Computed values

Compound  Space group  Theory  Mean atomic volume [Å^3/atom]
AgFe2Pd6  C2/m, no. 12  GGA-PBEsol  14
hexagonal Pd2Ge  P-62m  r2SCAN+SOC  15